## Ti3O3N2 (space group Cmcm), F incorporated on the O sublattice (F(O)), site 8f at 0 0.04 0.12, in equilibrium with the phases into which the crystal would decompose
r2SCAN with HSE06 band edges results
remark: further charges may be stable
formation energy with Fermi level at valence band top (charge +1): -1.86 eV
formation energy with Fermi level at valence band top (charge 0): 0.86 eV

## double perovskite ScBa2SbO6, Mg incorporated on the Sc sublattice (Mg(Sc)), in the growth that favours it most
r2SCAN with HSE06 band edges results
remark: further charges may be stable
formation energy with Fermi level at valence band top (charge -1): 1.37 eV

## Bi12SnO20 (space group I23), interstitial O, in the growth that favours it most
r2SCAN with HSE06 band edges results
remark: further charges may be stable
formation energy with Fermi level at valence band top (charge +1): 1.39 eV
formation energy with Fermi level at valence band top (charge 0): 2.21 eV
formation energy with Fermi level at valence band top (charge -1): 3.78 eV
formation energy with Fermi level at valence band top (charge -2): 5.24 eV

## AgNiSbS3 (space group P212121), Te on Sb's site, in the growth that favours it most
r2SCAN with HSE06 band edges results
formation energy with Fermi level at valence band top (charge +1): 0.46 eV
formation energy with Fermi level at valence band top (charge 0): 1.45 eV
formation energy with Fermi level at valence band top (charge -1): 2.65 eV

## orthorhombic Ru2Si3, As incorporated on the Si sublattice (As(Si)), site 8d at 0.13 0.4 0.4, in the growth that favours it most
r2SCAN with HSE06 band edges results
remark: further charges may be stable
formation energy with Fermi level at valence band top (charge +1): -0.01 eV
formation energy with Fermi level at valence band top (charge 0): 1.08 eV

## MgSeO3 (space group Pnma), Li interstitial (Li(i)), in the growth that favours it most
r2SCAN with HSE06 band edges results
remark: further charges may be stable
formation energy with Fermi level at valence band top (charge +1): 0.55 eV

## AlZn2CuSe4 (space group I-42m), Cu vacancy (V(Cu)), in the growth that favours it most
r2SCAN with HSE06 band edges results
formation energy with Fermi level at valence band top (charge 0): 0.88 eV
formation energy with Fermi level at valence band top (charge -1): 0.99 eV

## AlGaZnO4 (space group Imma), Ga on the Al site (Ga(Al)), in the growth that favours it most
r2SCAN with HSE06 band edges results
formation energy with Fermi level at valence band top (charge 0): 0.08 eV